DFT results

tetragonal InPt4Pd3 (space group I4/mmm)
functional: r2SCAN
electrons per atom (filled shells, Pd 4d): 9.2
band centre from the Fermi level (filled shells, Pd 4d): -2.78 eV
electrons per atom (filled shells, Pt 5d): 9.0
band centre from the Fermi level (filled shells, Pt 5d): -3.00 eV
electrons per atom (filled shells, In 5s): 1.1
band centre from the Fermi level (filled shells, In 5s): -6.75 eV

rhombohedral Y2BaK7B15O30 (space group R32)
functional: r²SCAN with spin–orbit coupling
valence spin splitting: 0.00 meV
conduction spin splitting: 0.00 meV

monoclinic Sm2PmLi3Te6 (space group C2/m)
functional: r²SCAN+rVV10
electron effective mass: 0.38 electron masses

tetragonal FeHf2B2 (space group P4/mbm)
functional: r2SCAN
nearest neighbours (B–B): 1.83 Å
nearest neighbours (Fe–B): 2.44 Å
nearest neighbours (Hf–B): 2.46 Å

triclinic Zr7O11N2 (space group P1)
functional: r2SCAN
remark: signs depend on the cell's orientation
Pockels coefficient (r31): -0.26 pm/V
Pockels coefficient (r43): 0.22 pm/V
Pockels coefficient (r61): 0.22 pm/V
Pockels coefficient (r62): 0.16 pm/V
Pockels coefficient (r22): -0.14 pm/V
Pockels coefficient (r32): -0.01 pm/V

Nb2Mo5 (space group R-3m)
functional: AM05
density of states within about 0.2 eV of the Fermi level: 0.503 states/eV per atom

orthorhombic Zn3Cs2S4 (space group Ibam)
functional: r2SCAN
electronic permittivity by r2SCAN: 4.34

Pd8ZnAs2 (space group Cm)
functional: r2SCAN
plasma frequency: 3.82 eV
rms Fermi velocity: 4.27 ×10⁵ m/s
resistivity times mean free path: 15.1 ×10⁻¹⁶ Ω m²
lowest plasma frequency: 3.38 eV
highest plasma frequency: 4.47 eV
resistivity times mean free path along best axis: 11.5 ×10⁻¹⁶ Ω m²

tetragonal AlFeLiF6 (space group P4_2nm)
functional: r²SCAN+U
mean spins with what they induce (Fe): 4 μB

WMoS2Se2 (space group C2/m)
functional: SevenNet-l3i5+D3(BJ) (machine-learned potential)
volume: 18.3 Å³ per atom

tetragonal ZnSrPF (space group P4/nmm), lithium-on-strontium substitution (LiSr)
functional: r²SCAN with HSE06 band edges
transition level above valence band (0/-1): 0.05 eV
transition level below conduction band (0/-1): 1.66 eV

orthorhombic Zn2Sr (space group Imma)
functional: r2SCAN
rms displacement along one axis at 298 K (Sr): 0.119 Å
rms displacement along one axis at 298 K (Zn): 0.126 Å

LiCr2AlSi2 (space group P4mm), double counting: fixed, bands: r2scan, kelvin: 600
functional: r²SCAN+DMFT at 600 K with a fixed double counting, paramagnetic
paramagnet's gap by DMFT: 0.0 eV
paramagnet's largest lasting local moment along one axis by DMFT: 0.89 μB
largest instantaneous local moment along one axis by DMFT: 2.12 μB

LiTlPuBr6 (space group P-31c)
functional: r²SCAN+rVV10
energy above hull: 34 meV/atom
cohesive energy: 3.31 eV/atom
density: 5.12 g/cm³
formation energy with spin-orbit coupling: -1.464 eV/atom

rhombohedral Cr4MgO8 (space group R-3m)
functional: r²SCAN+U
volume: 11.0 Å³ per atom

R-3 ZnTiO3(0001) on I4/mmm OsAl2(101)
functional: r²SCAN+rVV10
work of separation: 2.58 J/m²
shortest distance across: 1.80 Å
interface dipole: -0.83 eV